Simulation summary

DFT-PBEsol run on Rb2S4ScY (P2/m) finished: ε_∞ (isotropic average) = 5.429, directionally averaged long-wavelength refractive index = 2.330
r2SCAN+D4 run on BiBr3Cl3HgK (P1) finished: ε_∞ (isotropic average) = 3.378, directionally averaged long-wavelength refractive index = 1.838
DFT-PBEsol run on BeN4Sn2Zn (I-4) (remark: doubtful) finished: ε_∞ (isotropic average) = 8.359, directionally averaged long-wavelength refractive index = 2.891